First-principles data

According to r2SCAN, the 99Ru Mössbauer parameters of CsCoRuF₆ in P1̄ has an average isomer shift relative to Ru metal of -0.78 mm/s. According to r2SCAN, the 99Ru Mössbauer spectrum of Zr5Ru6Sb in Immm has an average isomer shift relative to Ru metal of -0.26 mm/s.